Simulation summary

HSE06 hybrid DFT gives Sn₂HfF₈ in C2/m, #12 a theoretical bandgap of 5.06 eV. HSE06 hybrid DFT predicts that Bi6SnSe10 in R-3m has a theoretical bandgap of 0.74 eV.